DFT results

According to r2SCAN, ordered ScTe0.75Se0.25 [Cmmm] has a DOS at the Fermi level of 0.62 per eV per atom.

At the MS-B86bl level, NiAs-type ScTe [P6_3/mmc] shows an electronic density of states near the Fermi level (within about 0.2 eV) of 0.755 states/eV per atom.